Computed values

crystal; space group; system; method; result
Sr3Ta2O8; I41/a, #88; (101) slab; r2SCAN meta-GGA; surface ionisation energy 6.0 eV
HfSi3C4; P-4m2; on the lattice of TiSi3C4; GW (G₀W₀@PBE); computed band-gap energy 1.0 eV
RuPt2Ni2Co5; P4mm, #99; -; r2SCAN meta-GGA; "electronic density of states near the Fermi level (within about 0.2 eV) 0.865 states/eV per atom; spin polarisation of the electronic states near the Fermi level -58.44 %; highest spin magnetic moment among all atomic sites 2.110 μB"
HfAuZn2; F-43m, #216; -; r2SCAN meta-GGA; formation energy per atom -0.3 eV per atom
YbBi2O4I; P4/mmm; neutral O vacancy, 32-atom cell; DFT (PBEsol); electronic density of states near the Fermi level (within about 0.4 eV) 2.307 states/eV per atom
Cmcm FeAl6(100) on F-43m YNiSb(110); -; -; r2SCAN+rVV10; "shortest interatomic distance across the interface 2.38 Å; interface dipole 0.305 eV"
Fe2Ga; I4/mmm; -; DFT (PBEsol); "ρph(300 K) along the most conductive axis 8.33 micro-ohm cm; average transport spin polarization P (phonon scattering only) 87 %; magnitude of the mean phonon-limited current spin polarization 87 %; largest phonon-limited transport spin polarisation along any direction 88 %"
Sr4Cr3O10; I4/mmm; -; r2SCAN+U; max. atomic-sphere spin moment ms 1.65 μB